{"compound": "rhombohedral IrCu3", "space_group": "R-3m, #166", "method": "SevenNet-0 (machine-learned potential)", "unit cell volume (hexagonal axes, Z = 3) [Å³]": 155.5, "volume per atom [Å³]": 12.96}
{"compound": "rhombohedral KHF2", "space_group": "R-3m, #166", "method": "SCAN+rVV10", "unit cell volume (hexagonal axes, Z = 3) [Å³]": 198.0}
{"compound": "cubic Cu3PO4", "space_group": "P-43n, #218", "method": "r2SCAN+U", "cell volume [Å³]": 173.6, "number of atoms in the cell": 16}
{"compound": "In6P3Sb2As", "space_group": "Cm", "method": "MACE-MPA-0 (machine-learned potential)", "conventional cell volume (24 atoms) [Å³]": 720.6}
{"compound": "Y27SnN26", "space_group": "Fm-3m", "method": "r2SCANh", "unit cell volume (Z = 4) [Å³]": 3262}
{"compound": "tetragonal Mg2VCo5B2", "space_group": "P4/mbm, #127", "method": "r2SCAN", "unit cell volume [Å³]": 210.2, "number of formula units Z": 2, "volume per atom [Å³]": 10.51}
{"compound": "hexagonal SrMnGe3", "space_group": "P63/mmc, #194", "method": "r2SCAN", "cell volume V (10 atoms) [Å³]": 198.3}
{"compound": "monoclinic Li8Au4Ga2AsP", "space_group": "Pm, #6", "method": "PBEsol", "unit cell volume [Å³]": 230.7, "number of formula units Z": 1, "volume per atom [Å³]": 14.42}
{"compound": "CdYSn2", "space_group": "P4/mmm", "method": "r2SCAN-L", "cell volume [Å³]": 99.98, "number of atoms in the cell": 4}
{"compound": "B2 TiRu", "space_group": "Pm-3m", "method": "r2SCANh", "unit-cell volume [Å³]": 28.60, "number of atoms in the cell": 2}
{"compound": "Nb3TiRh2", "space_group": "P4mm", "method": "LDA", "unit cell volume (6 atoms) [Å³]": 94.03}
{"compound": "monoclinic Sn3Ge3STe5", "space_group": "Cm, #8", "method": "PBEsol", "volume of the unit cell (Z = 2) [Å³]": 659.1}
{"compound": "monoclinic MnTc2O8", "space_group": "C2/c, #15", "method": "r2SCAN", "unit cell volume [Å³]": 673.6, "number of atoms in the cell": 44}
{"compound": "orthorhombic Sc2TeSe2", "space_group": "Fddd, #70", "method": "HSE06", "cell volume V (80 atoms) [Å³]": 2105, "volume per atom [Å³]": 26.31}
{"compound": "cubic MnRh2S4", "space_group": "Fd-3m, #227", "method": "r2SCAN", "unit cell volume [Å³]": 1004, "number of atoms in the cell": 56, "volume per atom [Å³]": 17.92}
{"compound": "rhombohedral SrMgAg2", "space_group": "R-3m, #166", "method": "HISS", "volume of the conventional unit cell (hexagonal axes) [Å³]": 326.0, "number of formula units Z": 3}
{"compound": "monoclinic CaNb2O6", "space_group": "C2/m, #12", "method": "vdW-DF-C09", "volume of the conventional unit cell (Z = 2) [Å³]": 245.1, "volume per atom [Å³]": 13.62}
{"compound": "tetragonal NaCuIn2Te4", "space_group": "I-42m, #121", "method": "r2SCAN", "volume of the conventional unit cell (Z = 2) [Å³]": 542.1}
{"compound": "tetragonal LaY4Au", "space_group": "P4/mmm, #123", "method": "SG4", "unit cell volume [Å³]": 173.6, "number of formula units Z": 1, "volume per atom [Å³]": 28.94}
{"compound": "Ga2PAs", "space_group": "P3m1", "method": "revPBE", "conventional cell volume [Å³]": 92.59, "number of atoms in the cell": 4, "volume per atom [Å³]": 23.15}
{"compound": "cubic ZrRu2Si", "space_group": "Fm-3m, #225", "method": "PET-MAD-S 1.6 (machine-learned potential)", "cell volume V [Å³]": 233.7, "number of formula units Z": 4, "volume per atom [Å³]": 14.61}
{"compound": "tetragonal Ca4IrRhAg2N2", "space_group": "I4/mmm, #139", "method": "HSE06", "unit-cell volume [Å³]": 389.4, "number of atoms in the cell": 20}
{"compound": "tetragonal CrRh2Sn", "space_group": "I4/mmm, #139", "method": "SevenNet-l3i5 (machine-learned potential)", "unit cell volume (8 atoms) [Å³]": 123.0}
{"compound": "tetragonal MgRh2Al", "space_group": "P4/mmm, #123", "method": "PBEsol", "unit cell volume [Å³]": 55.27, "number of atoms in the cell": 4}
{"compound": "monoclinic Tl2Cu3RhF12", "space_group": "C2/m, #12", "method": "r2SCAN", "unit cell volume [Å³]": 548.6, "number of atoms in the cell": 36}
{"compound": "trigonal In2GaSb3", "space_group": "P3m1, #156", "method": "PET-OMAD-S (machine-learned potential)", "volume of the conventional unit cell (6 atoms) [Å³]": 195.4, "volume per atom [Å³]": 32.56}
{"compound": "LaAlO3", "space_group": "P3m1", "method": "r2SCAN", "unit-cell volume (5 atoms) [Å³]": 67.39, "volume per atom [Å³]": 13.48}
{"compound": "orthorhombic Pt5NiSi3", "space_group": "Amm2, #38", "method": "CHGNet 0.3.0 (machine-learned potential)", "remark": "doubtful: it relaxed to a cell whose proportions differ from the given one's by over 8%", "volume of the unit cell [Å³]": 264.6, "number of atoms in the cell": 18, "volume per atom [Å³]": 14.70}
{"compound": "WB4", "space_group": "P63/mmc", "method": "MS2", "conventional cell volume [Å³]": 81.80, "number of formula units Z": 2}
{"compound": "monoclinic CsTcO2F4", "space_group": "Cm, #8", "method": "r2SCAN+rVV10", "unit cell volume [Å³]": 276.8, "number of formula units Z": 2, "volume per atom [Å³]": 17.30}
{"compound": "rhombohedral ScCu3Ag2", "space_group": "R3m, #160", "method": "r2SCAN", "unit-cell volume (hexagonal axes) [Å³]": 271.4, "number of atoms in the cell": 18, "volume per atom [Å³]": 15.08}
{"compound": "La5Zn4Al", "space_group": "P4/mmm", "method": "r2SCAN+SOC", "unit-cell volume [Å³]": 267.2, "number of atoms in the cell": 10}